compound & space group & system & theory & remark & mean bond length d$_{av}$(La–O) [Å] & mean bond length d$_{av}$(Bi–O) [Å] \\
\hline
(La$_{x}$Bi$_{1-x}$)$_{2}$Sn$_{2}$O$_{7}$ (x = 0.1) & No. 227 & chemically disordered alloy & DFT-r2SCAN & The cell didn't keep the structure that is given, since the atoms of one kind of site moved 0.35 Å together, so its values are those of a distorted form & 2.56 & 2.59 \\